Computed values

Task: estimate the PET-OMat-S (machine-learned potential) result for rhombohedral Cl6LuNa3 [R3].
Answer: cell volume V (hexagonal axes, 30 atoms) 795.3 Å³

Q: What does GFN1-xTB (tight binding) give for rhombohedral B4N3P [R-3m]?
A: The cell volume V (hexagonal axes) is 524.3 Å³, the number of atoms in the cell is 48 and the volume per atom is 10.92 Å³.